formula, symmetry, method, result
CsPbIrH6, P3m1, DFT-r2SCAN, conventional cell volume 141.1 Å³; number of atoms in the cell 9; volume per atom 15.68 Å³
Fe4CoMn3B4, Amm2, PET-OMat-S (machine-learned potential), conventional cell volume 214.1 Å³; number of formula units Z 2
tetragonal Mg3YAu4, "P4/mmm, tetragonal", OFR2, conventional cell volume 149.3 Å³; number of atoms in the cell 8
MgTa2Ti, P4/mmm, EAM (force field), conventional cell volume 73.73 Å³; number of formula units Z 1
triclinic HfZr2Si3N8, "P1, triclinic", PET-OMAD-S (machine-learned potential), conventional cell volume (14 atoms) 161.8 Å³
AlGaO3, R3c, MACE-MPA-0 (machine-learned potential), "conventional cell volume (hexagonal axes, 30 atoms) 279.4 Å³"
tetragonal Pb2SnTiO6, "P4mm, tetragonal", SevenNet-l3i5 (machine-learned potential), conventional cell volume 147.4 Å³; number of atoms in the cell 10
orthorhombic Hg2TeSe, "Pmn21, orthorhombic", r2SCAN+D3(BJ), conventional cell volume 244.1 Å³; number of atoms in the cell 8; volume per atom 30.51 Å³
La2FeAlO6, P4/mmm, SevenNet-0 (machine-learned potential), conventional cell volume 116.9 Å³; number of atoms in the cell 10
monoclinic V2O3, -, r2SCAN+U+rVV10, conventional cell volume (Z = 4) 201.8 Å³
orthorhombic Ti3SnN, "Cmcm, orthorhombic", MACE-MPA-0 (machine-learned potential), conventional cell volume (20 atoms) 300.9 Å³
cubic Sc4FeAl3, "Im-3m, cubic", DFT-r2SCAN, conventional cell volume (16 atoms) 299.0 Å³
cubic KBiHfTiO6, "F-43m, cubic", DFT-r2SCAN, conventional cell volume 509.1 Å³; number of formula units Z 4; volume per atom 12.73 Å³
C, Fd-3m, DFT (LDA), conventional cell volume 44.04 Å³; number of atoms in the cell 8
orthorhombic Li3Cl2At, "Imm2, orthorhombic", DFT-PBEsol, conventional cell volume (Z = 2) 291.2 Å³
trigonal Ag3Bi2, "P-3m1, trigonal", DFT-PBEsol, conventional cell volume (5 atoms) 120.9 Å³